La5YCo3 (space group C2/m, monoclinic) / r2SCAN / electronic DOS at the Fermi energy: 0.72 per eV per atom
Sr2Pd3O8 (space group C2/m, monoclinic) / r2SCAN / electric field gradient (EFG) Vzz at strontium nuclei: -9.81 ×10²¹ V/m² / Sr quadrupolar asymmetry parameter ηQ: 0.08 / magnitude of the Sr quadrupole coupling constant: 72.3 MHz / maximum strontium nuclear quadrupole resonance (NQR) frequency: 12.0 MHz
Ti3NiAl2O (space group Fd-3m), (111) surface, ending in half a plane of Ti over NiO3 and, on the other side, ending in half a plane of Ti over 3 Al / r2SCAN / mean surface excess energy per unit area: 2.43 J/m^2 / half the trace of the mean surface stress tensor (tensile positive): 1.4 N/m
AuHI (space group Fmmm, orthorhombic) / r2SCAN+rVV10 / Au–H nearest-neighbor distance: 1.73 Å / Au–I nearest-neighbor distance: 2.73 Å
calcite LuBO3 (space group R-3c) / r2SCAN / B/G ratio: 2.28 / longitudinal sound velocity: 6.07 km s⁻¹ / transverse elastic wave velocity vt: 3.20 km s⁻¹ / average elastic wave velocity vm: 3.57 km s⁻¹ / θ_Debye: 475 K / κL,min: 1.4 W/mK
Nb5CrRu4 (space group P4/mmm, tetragonal) / r2SCAN / spectral reflectance R(λ) at 450 nm: 59 % / spectral reflectance R(λ) at 550 nm: 60 % / spectral reflectance R(λ) at 633 nm: 61 % / spectral reflectance R(λ) at 650 nm: 60 %
BaTiTe3 (space group P63/mmc, hexagonal) / r2SCAN+rVV10 / magnitude of the Ti quadrupole coupling constant: 17.1 MHz / maximum titanium nuclear quadrupole resonance (NQR) frequency: 3.66 MHz / electric field gradient (EFG) Vzz at tellurium nuclei: -7.84 ×10²¹ V/m² / Te quadrupolar asymmetry parameter ηQ: 0.18
CaSnS2 (space group P4/mmm, tetragonal) / r2SCAN / lowest Γ-point phonon frequency excluding acoustic modes (imaginary reported as negative): -65.15 cm^-1
YPtSi (space group Pnma), (001) surface, ending in PtSi over Y / r2SCAN / Δz of surface Si (positive away from the slab center): -0.07 Å / Δz of surface Pt (positive away from the slab center): -0.34 Å
Mg5Ag4Ga4 (space group I4/m, tetragonal) / r2SCAN / formation energy per atom: -0.06 eV per atom
Zr4Al (space group I4/m) / r2SCAN / plasma frequency: 3.48 eV / vF,rms: 2.94 ×10⁵ m/s / product of electrical resistivity ρ and carrier mean free path λ: 13.3 ×10⁻¹⁶ Ω m² / min. plasma freq.: 3.35 eV / plasma frequency along the direction where it is highest: 3.72 eV / figure of merit ρλ along the optimal transport axis: 11.5 ×10⁻¹⁶ Ω m²
GaAl2As3 (space group Cc, monoclinic), electrons in the conduction band / r2SCAN + SOC / peak relaxation-time-normalized power factor at 300 K: 15 ×10¹⁰ W/(m K² s) / peak relaxation-time-normalized power factor at 600 K: 49 ×10¹⁰ W/(m K² s) / peak relaxation-time-normalized power factor at 900 K: 92 ×10¹⁰ W/(m K² s)